Calculated properties

rhombohedral ErNaS$_{2}$ (R$\bar{3}$m, #166), at 300 K by DFT-r2SCAN → lattice thermal conductivity (κ$_{l}$) along [100] 5.5 W/m-K, phonon thermal conductivity along b 5.5 W/m-K, κ$_{L}$ along c 2.2 W/m-K
tetragonal BiGaPt$_{2}$Zr$_{2}$ (I$\bar{4}$2d, #122), at 300 K by DFT-r2SCAN → lattice component of thermal conductivity (κ$_{l}$) 8.8 W/m-K, isotopically pure lattice thermal conductivity 8.8 W/m-K, lattice thermal conductivity of a polycrystal with 100 nm grains 4.4 W/m-K, lattice component of thermal diffusivity 4.7 mm²/s, volumetric heat capacity at constant volume 1.86 MJ/(m³ K), mode-heat-capacity-weighted average anharmonic linewidth as a percentage of frequency 0.52
monoclinic SnCrO$_{4}$ (P2$_{1}$/c, #14), at 300 K by r2SCAN+U → lattice thermal conductivity (κ$_{l}$) along [100] 15 W/m-K, phonon thermal conductivity along b 14 W/m-K, κ$_{L}$ along c 17 W/m-K
orthorhombic InMnZnS$_{4}$ (Imma, #74), at 300 K by DFT-r2SCAN (remark: metallic, and in good metals electrons carry most of the heat; the lattice part leaves out scattering by electrons, so may be too high) → lattice thermal conductivity (κ$_{l}$) along [100] 5.1 W/m-K, phonon thermal conductivity along b 4.9 W/m-K, κ$_{L}$ along c 4.7 W/m-K
tetragonal SrLiN (P4$_{2}$/mmc, #131), at 300 K by DFT-r2SCAN → lattice thermal conductivity (κ$_{l}$) along [100] 14 W/m-K, phonon thermal conductivity along b 14 W/m-K, κ$_{L}$ along c 8.0 W/m-K
orthorhombic distrontium copper trioxide (Sr$_{2}$CuO$_{3}$) (Immm, #71), at 300 K by DFT-r2SCAN → lattice component of thermal conductivity (κ$_{l}$) 8.9 W/m-K, isotopically pure lattice thermal conductivity 8.9 W/m-K, lattice thermal conductivity of a polycrystal with 100 nm grains 5.8 W/m-K, lattice component of thermal diffusivity 3.6 mm²/s, volumetric heat capacity at constant volume 2.46 MJ/(m³ K), mode-heat-capacity-weighted average anharmonic linewidth as a percentage of frequency 2.3
Co2FeAl (Fm-3m), at 600 K by DFT-r2SCAN (remark: metallic, and in good metals electrons carry most of the heat; by PBEsol, their part is 140 W/(m K) at 300 K; the lattice part leaves out scattering by electrons, so may be too high) → lattice component of thermal conductivity (κ$_{l}$) 23 W/m-K, isotopically pure lattice thermal conductivity 23 W/m-K, lattice thermal conductivity of a polycrystal with 100 nm grains 17 W/m-K, lattice component of thermal diffusivity 6.5 mm²/s, volumetric heat capacity at constant volume 3.54 MJ/(m³ K), mode-heat-capacity-weighted average anharmonic linewidth as a percentage of frequency 0.81
trigonal CrGaCu$_{2}$O$_{4}$ (P$\bar{3}$m1, #164), at 600 K by r2SCAN+U → lattice component of thermal conductivity (κ$_{l}$) 16 W/m-K, isotopically pure lattice thermal conductivity 16 W/m-K, lattice thermal conductivity of a polycrystal with 100 nm grains 9.5 W/m-K, lattice component of thermal diffusivity 4.6 mm²/s, volumetric heat capacity at constant volume 3.51 MJ/(m³ K), mode-heat-capacity-weighted average anharmonic linewidth as a percentage of frequency 3.1
monoclinic europium aluminium borate (EuAl$_{3}$(BO$_{3}$)$_{4}$) (C2, #5), at 300 K by DFT-r2SCAN → lattice component of thermal conductivity (κ$_{l}$) 5.1 W/m-K, isotopically pure lattice thermal conductivity 5.1 W/m-K, lattice thermal conductivity of a polycrystal with 100 nm grains 4.5 W/m-K, lattice component of thermal diffusivity 1.9 mm²/s, volumetric heat capacity at constant volume 2.69 MJ/(m³ K), mode-heat-capacity-weighted average anharmonic linewidth as a percentage of frequency 1.4
trigonal GaSiPS (P3m1, #156), at 600 K by r2SCAN+rVV10 → lattice component of thermal conductivity (κ$_{l}$) 18 W/m-K, isotopically pure lattice thermal conductivity 18 W/m-K, lattice thermal conductivity of a polycrystal with 100 nm grains 10 W/m-K, lattice component of thermal diffusivity 9.5 mm²/s, volumetric heat capacity at constant volume 1.87 MJ/(m³ K), mode-heat-capacity-weighted average anharmonic linewidth as a percentage of frequency 1.1
Ca2BN2Cl (Pnma), at 600 K by DFT-r2SCAN → lattice component of thermal conductivity (κ$_{l}$) 2.0 W/m-K, isotopically pure lattice thermal conductivity 2.0 W/m-K, lattice thermal conductivity of a polycrystal with 100 nm grains 1.8 W/m-K, lattice component of thermal diffusivity 0.92 mm²/s, volumetric heat capacity at constant volume 2.19 MJ/(m³ K), mode-heat-capacity-weighted average anharmonic linewidth as a percentage of frequency 3.8
2H-gallium(III) phosphide, at 600 K by DFT-r2SCAN → lattice thermal conductivity (κ$_{l}$) along [100] 44 W/m-K, phonon thermal conductivity along b 44 W/m-K, κ$_{L}$ along c 42 W/m-K